According to r2SCAN+SOC, Ti3Mo3IrCu (R3) has a unit-cell volume (hexagonal axes) of 361.8 Å³, a number of atoms in the cell of 24 and a volume per atom of 15.08 Å³.
According to r2SCAN+rVV10, alpha-CoI2 (P-3m1) has a cell volume V of 91.77 Å³, a number of formula units Z of 1 and a volume per atom of 30.59 Å³.
According to r²SCAN, AgLaO2 (R-3m) has a unit-cell volume (hexagonal axes, Z = 3) of 232.5 Å³ and a volume per atom of 19.38 Å³.
According to HSE06, Sr2SiO4 (I4/mmm) has a cell volume V of 167.9 Å³, a number of formula units Z of 2 and a volume per atom of 11.99 Å³.
At the MACE-MPA-0 (machine-learned potential) level, Na2SiO3 (Cmc21) shows a volume of the unit cell of 320.5 Å³ and a number of formula units Z of 4.
According to r²SCAN, Al4Ni3Ag (P-4m2) has a unit cell volume (Z = 1) of 105.7 Å³.
At the r²SCAN level, Be2GaPTe2 (P3m1) shows a unit cell volume of 130.7 Å³ and a number of formula units Z of 1.
At the r²SCAN level, CaLa3Pt2Si2 (P1) shows a conventional cell volume (16 atoms) of 407.6 Å³.
At the r²SCAN level, IrNiSi4 (R-3m) shows a unit-cell volume (hexagonal axes) of 255.1 Å³ and a number of formula units Z of 3.
According to r²SCAN, AlP (Pbca) has a cell volume of 343.0 Å³ and a number of atoms in the cell of 16.
At the r²SCAN level, 6H-AlN shows a unit cell volume of 125.2 Å³ and a number of formula units Z of 6.
According to HSE06, BaSrGe (F-43m) has a conventional cell volume of 488.6 Å³, a number of formula units Z of 4 and a volume per atom of 40.72 Å³.
According to r2SCAN+D3(BJ), Y2SeSCl2 (Pmm2) has a unit cell volume of 165.5 Å³, a number of formula units Z of 1 and a volume per atom of 27.58 Å³.
According to MACE-MPA-0 (machine-learned potential), Hf3CoNi2Si3 (P3m1) has a volume of the conventional unit cell of 146.4 Å³ and a number of formula units Z of 1.
At the PET-OMat-S (machine-learned potential) level, Ga2InSb2 (P-3m1) shows a cell volume V (5 atoms) of 144.2 Å³.
At the optB86b-vdW level, ZrTiNbN3 (P312) shows a unit cell volume (12 atoms) of 133.1 Å³.
At the HSEsol level, HfAuCuZn (F-43m) shows a volume of the conventional unit cell of 252.4 Å³ and a number of atoms in the cell of 16.
At the MACE-MPA-0 (machine-learned potential) level, BaBiO3 (P-1) shows a unit-cell volume of 171.9 Å³ and a number of atoms in the cell of 10.
According to PBEsol, Ca2SbNbTe6 (P-3m1) has a unit cell volume of 336.6 Å³ and a number of formula units Z of 1.
At the PBEsol level, NaCuBi2O2Se2 (P-4m2) shows a volume of the conventional unit cell of 144.5 Å³, a number of formula units Z of 1 and a volume per atom of 18.06 Å³.
At the r²SCAN level, La4CuAg2Ga (R-3m) shows a unit-cell volume (hexagonal axes) of 641.0 Å³, a number of formula units Z of 3 and a volume per atom of 26.71 Å³.
At the r²SCAN level, orthorhombic perovskite ZnGeO3 shows a cell volume V (Z = 4) of 185.2 Å³ and a volume per atom of 9.260 Å³.
According to r²SCAN, La3Th4Ga3 (P4/mbm) has a unit cell volume (Z = 4) of 1199 Å³ and a volume per atom of 29.97 Å³.
At the PBEsol level, Ba2SrZr3O9 (P63/mmc) shows a cell volume V (Z = 2) of 449.7 Å³.